Computed values

Task: estimate the HSE06 result for Co2LaBGe in I4mm, No. 107.
Answer: electronic DOS in a window of about ±0.2 eV centered on the Fermi energy 0.372 states/eV per atom

Q: What does r2SCAN give for MnCa2BaSe4 in Cmcm, No. 63?
A: The T_ord (mean field) is 179 K and the asymptotic Curie temperature is -210 K.

Task: estimate the r2SCAN+rVV10 result for AuAgBaGeSe4 in C2, No. 5 (at 300 K).
Answer: median speed of the phonons responsible for heat conduction along the easiest heat-flow direction 1.0 km s⁻¹ and median phonon lifetime (heat-carrying modes, κ_max direction) 6.1 ps

Task: estimate the r2SCAN result for Sn2SrBa3 in Ibam, No. 72.
Answer: phonon free energy F_ph(50 K) 11 meV per atom, phonon free energy F_ph(100 K) 1 meV per atom, phonon free energy F_ph(200 K) -36 meV per atom, phonon free energy F_ph(298 K) -85 meV per atom, phonon free energy F_ph(600 K) -281 meV per atom and phonon free energy F_ph(1000 K) -600 meV per atom

Task: estimate the r2SCAN+rVV10 result for the SnBa2S4(110) surface in P2_1/c, No. 14 (terminated by Ba over S).
Answer: average surface stress (f_xx + f_yy)/2 (positive in tension) 0.3 N/m

Task: estimate the HSE06 + SOC result for electrons in C6H6AgBF4N4 in Pc.
Answer: Seebeck coefficient S at T = 600 K and doping concentration 1e+18 cm⁻³ -735 μV/K, Seebeck coefficient S at T = 600 K and doping concentration 1e+19 cm⁻³ -536 μV/K, Seebeck coefficient S at T = 600 K and doping concentration 1e+20 cm⁻³ -338 μV/K and Seebeck coefficient S at T = 600 K and doping concentration 1e+21 cm⁻³ -138 μV/K

Q: What does r2SCAN shifted to the HSE06 gap give for Cs2KZn2F7 in I4/mmm?
A: The direct absorption edge (α = 1 μm⁻¹) is 7.84 eV, the calculated absorption edge offset above E_g is 1.18 eV, the direct absorption edge (α = 10 μm⁻¹) is 8.19 eV, the optical absorption coefficient for vertical transitions at a wavelength of 589 nm is 0.00 per μm and the ideal solar cell efficiency η (thickness L = 0.5 μm, direct absorption) is 0.0 %.

Task: estimate the vdW-DF-C09 result for PbCuSr in P6_3/mmc, No. 194.
Answer: cell volume per atom 25.9 Å3/atom

Q: What does LDA give for Au2Pt3 in P-3m1, No. 164 (remark: doubtful: it includes the strain energy of another functional's geometry)?
A: The formation energy per atom is 0.07 eV atom⁻¹.

Q: What does r2SCAN give for Sc2Zr2GeSi2Se in Cmcm?
A: The theoretical density is 5.35 g/cc, the formation energy with respect to competing phases is 45 meV per atom, the cohesive energy is 5.56 eV atom⁻¹ and the N(E_F) is 0.44 per eV per atom.

Task: estimate the r2SCAN result for Cr2AsSe in P-6m2, No. 187.
Answer: interband contribution to ε_2 at 0.5 eV 35, interband contribution to ε_2 at 0.75 eV 18, interband contribution to ε_2 at 1 eV 13, interband contribution to ε_2 at 1.25 eV 15, interband contribution to ε_2 at 1.5 eV 11 and interband contribution to ε_2 at 2 eV 8.1

Task: estimate the PBEsol result for Ba2P in Fm-3m, No. 225.
Answer: formation energy per atom -0.86 eV atom⁻¹